Calculated properties

At the DFT-r2SCAN level, NpNi4Hg in F-43m shows an energy above the ground-state hull of 0.0 meV/atom, an E_coh per atom of 4.12 eV per atom, a N(EF) of 0.46 per eV per atom, an unrenormalised electronic heat capacity coefficient of 6.48 mJ/(mol K²), a mass per unit volume of 13.02 g/cm³ and a formation energy with SOC of -0.236 eV per atom.